Calculated properties

copper oxysulfate (space group Pnnm) was studied in r2SCAN+U, where its mean Bader charge (Cu) equals 1.26 e, its mean Bader charge (S) equals 4.07 e and its mean Bader charge (O) equals -1.32 e. Within r²SCAN, DyPd2Ge2 (space group I4/mmm) is found to have a volume of 18 Å³/atom.